FeO (Ama2, #40) by r2SCAN+U => volume of the conventional unit cell 80.80 Å³, number of formula units Z 4
BaAg2SiSe4 (I-42m, #121) by MS1 => volume of the conventional unit cell 426.5 Å³, number of atoms in the cell 16
Fr2Se2O5 (Cm, #8) by r2SCAN+rVV10 => volume of the conventional unit cell 396.4 Å³, number of atoms in the cell 18
InGaSSe2 (R3m, #160) by PBEsol+D3 => volume of the conventional unit cell (hexagonal axes, Z = 3) 362.2 Å³
Sc2InN3 (P4/mmm, #123) by r2SCAN+rVV10 => volume of the conventional unit cell (12 atoms) 141.0 Å³
CeRuAsN (P4/nmm, #129) by r²SCAN => volume of the conventional unit cell (8 atoms) 137.2 Å³
Zn2HfGeW2O12 (Pnc2, #30) by r2SCANh => volume of the conventional unit cell (Z = 2) 389.2 Å³
Ba2Pd2Ag (C2/c) by r²SCAN => volume of the conventional unit cell 536.6 Å³, number of atoms in the cell 20, volume per atom 26.83 Å³
ordered AlP0.5As0.5 (I-42d, #122) by GGA-PBEsol => volume of the conventional unit cell (16 atoms) 347.1 Å³, volume per atom 21.70 Å³
ordered In0.5Ga0.5BiO4 (P-1, #2) by HSE => volume of the conventional unit cell 150.3 Å³, number of atoms in the cell 12
η-Cu2In by r²SCAN => volume of the conventional unit cell (6 atoms) 89.50 Å³
BC8 Ge by MACE-MPA-0 (machine-learned potential) => volume of the conventional unit cell (16 atoms) 347.2 Å³
VCuGa (I4mm) by r²SCAN => volume of the conventional unit cell 79.80 Å³, number of atoms in the cell 6
Cs2PdSe2 (Immm, #71) by r2SCAN+SOC => volume of the conventional unit cell (Z = 2) 326.8 Å³
ordered Ta0.5Nb0.5C (P-3m1, #164) by SevenNet-0 (machine-learned potential) => volume of the conventional unit cell 90.64 Å³, number of atoms in the cell 8
TiMoCo6 (Pmm2, #25) by GGA-PBEsol => volume of the conventional unit cell 88.53 Å³, number of formula units Z 1, volume per atom 11.07 Å³
ordered In0.5Al0.5Se (Cm, #8) by PBE+D3(BJ) => volume of the conventional unit cell 572.6 Å³, number of atoms in the cell 24
antifluorite K2Se by PBE+D3(BJ) => volume of the conventional unit cell (Z = 4) 446.9 Å³, volume per atom 37.24 Å³
TlGaTe2 (I4/mcm, #140) by GGA-PBEsol => volume of the conventional unit cell 471.5 Å³, number of formula units Z 4
Pd3Cu3Au2 (Cmmm, #65) by SevenNet-l3i5 (machine-learned potential) => volume of the conventional unit cell 237.3 Å³, number of atoms in the cell 16, volume per atom 14.83 Å³
Ta2Re (P-3m1, #164) by r²SCAN => volume of the conventional unit cell (3 atoms) 50.01 Å³
SmCo6Sn6 (P6/mmm, #191) by GGA-PBE => volume of the conventional unit cell 217.9 Å³, number of formula units Z 1
Ti2Nb3N5 (C2/m, #12) by PET-MAD-S 1.6 (machine-learned potential) => volume of the conventional unit cell 205.0 Å³, number of formula units Z 2, volume per atom 10.25 Å³
In3Se (C2/m, #12) by r²SCAN => volume of the conventional unit cell 213.5 Å³, number of atoms in the cell 8